Simulation summary

tetragonal GaPt2ScSr (space group I-4m2, #119) | DFT-r2SCAN | energy above the ground-state hull: 38 meV atom⁻¹ | cohesive energy: 5.05 eV atom⁻¹ | density of states at the Fermi energy: 0.56 per eV per atom | band value of the electronic specific heat coefficient: 6.65 mJ/(mol K²) | crystal density: 9.26 g cm⁻³ | SOC-corrected formation energy: -1.028 eV atom⁻¹
rhombohedral N2NaSb (space group R-3m, #166) | PET-OMAD-S (machine-learned potential) | S(298.15 K): 76.76 J/(mol K)